First-principles data

| compound | space group | system | functional | upper cut-off frequency enclosing 50% of the integrated spectral thermal conductivity κ(ω) for 100 nm grains [1/cm] |
|---|---|---|---|---|
| SrGaH5 | Pnma | calculated at 300 K | DFT (r2SCAN) | 61 |